At the DFT-PBE level, γ-WAg<sub>2</sub>O<sub>4</sub> in Fd-3m, cubic shows a unit-cell volume of 852.9 Å³, a number of atoms in the cell of 56 and a volume per atom of 15.23 Å³.

At the DFT-PBEsol level, AlAsO4 in I-4 shows a unit-cell volume of 198.5 Å³ and a number of formula units Z of 2.